DFT results

With r2SCAN, we obtain for FeCo2Zn in Fm-3m a magnetic moment of 5.53 μB/formula unit.

Calculations on TaO₂Cl in P4/mmm, #123 with r2SCAN+rVV10 yield a magnetic moment of 0.00 μB/formula unit.

Calculations on VNb₂TaSe₈ in Cmmm, #65 with r2SCAN (remark: another spin order may be lower) yield a magnetic moment of 2.99 μB/formula unit.

With RPBE, we obtain for anti-NiAs-type CrH a magnetic moment of 0.00 μB/formula unit.

With r2SCAN, we obtain for ZrTaSi₂AsSe in P4/nmm, #129 a magnetic moment of 0.00 μB/formula unit.

With r2SCAN, we obtain for Ag₂CdGa₂S₅ in P2₁, #4 a magnetic moment of 0.00 μB/formula unit.

With LDA+U, we obtain for CuScBiCrO₆ in Cm, #8 (remark: another spin order may be lower) a magnetic moment of 3.0 μB/formula unit.

Calculations on Ag₄Ga₃AlTe₈ in P-4, #81 with r2SCAN+rVV10 yield a magnetic moment of 0.00 μB/formula unit.

Calculations on Hf2O(PO4)2 in Cmce with r2SCAN yield a magnetic moment of 0.00 μB/formula unit.

Calculations on Li₅NiSb₂ in P-6m2, #187 with r2SCAN (remark: the magnetic order is undecided) yield a magnetic moment of 0.43 μB/formula unit.

Calculations on Cu₂NiSiO₆ in R3, #146 with r2SCAN+U yield a magnetic moment of 2.0 μB/formula unit.

Calculations on Ca₂Hf₃O₈ in C2/m, #12 with r2SCAN yield a magnetic moment of 0.00 μB/formula unit.

Calculations on MnTe₂ in P-3m1, #164 with r2SCAN yield a magnetic moment of 3.13 μB/formula unit.

Calculations on YZrCo₂Ge₄ in Immm, #71 with r2SCAN yield a magnetic moment of 0.00 μB/formula unit.

With r2SCAN, we obtain for Mn₃TiN₃ in P4/mmm, #123 (remark: the magnetic order is undecided) a magnetic moment of 0.00 μB/formula unit.

With r2SCAN, we obtain for LiPd₂Be in Fm-3m, #225 a magnetic moment of 0.00 μB/formula unit.